DFT results

DFT (LDA) gives cubic CoSn in No. 221 a unit cell volume (Z = 1) of 29.28 Å³. SevenNet-0 (machine-learned potential) gives Y2VFeO2Se4 in C2/m a unit cell volume of 348.7 Å³, a number of formula units Z of 2 and a volume per atom of 17.43 Å³. AM05 gives monoclinic Cs$_{3}$KAu$_{2}$Bi$_{2}$ in No. 6 a unit cell volume (8 atoms) of 337.9 Å³. r²SCAN+U gives BiNiCrO5 in P-1 a unit cell volume of 208.5 Å³ and a number of atoms in the cell of 16. rVV10 gives rhombohedral BiSc$_{3}$S$_{2}$Te$_{4}$ in No. 160 a unit cell volume (hexagonal axes, 30 atoms) of 867.6 Å³. PET-OMat-S+D3(BJ) (machine-learned potential) gives trigonal TiSnS$_{4}$ in No. 156 a unit cell volume of 124.4 Å³, a number of atoms in the cell of 6 and a volume per atom of 20.74 Å³. DFT-PBEsol predicts that orthorhombic MgZnLa$_{2}$Sn$_{2}$ in No. 71 (remark: doubtful: it relaxed to a cell whose proportions differ from the given one's by over 8%) has a unit cell volume of 318.4 Å³ and a number of atoms in the cell of 12. DFT-r2SCAN predicts that cubic Ba$_{2}$ZnPtO$_{6}$ in No. 225 has a unit cell volume (40 atoms) of 531.6 Å³.